First-principles data

r2SCAN gives CsNbO3 (P21/c) an electronic dielectric constant of 3.39, an ionic dielectric constant of 9.18, an index of refraction of 1.84, an optical anisotropy Δn of 0.138, a reflectance in the transparent region below the gap of 0.088 and an αe of 10.1 Å³ per formula unit.

r²SCAN+U and HSE06 predicts that β-nickel oxalate has an electronic dielectric constant of 3.16, an ionic dielectric constant of 2.76, an index of refraction of 1.78, an optical anisotropy Δn of 0.276, a reflectance in the transparent region below the gap of 0.078 and an αe of 6.88 Å³ per formula unit.

r2SCAN predicts that hexagonal BABF (BaAl(BO₃)F₂) (P6₃/m) has an electronic dielectric constant of 2.67, an ionic dielectric constant of 6.32, an index of refraction of 1.63, an optical anisotropy Δn of 0.040, a reflectance in the transparent region below the gap of 0.058 and an αe of 8.27 Å³ per formula unit.

revPBE gives antifluorite Mg2Ge (Fm-3m) an electronic dielectric constant of 17.0. In the lab, it shows an electronic permittivity of 13.9.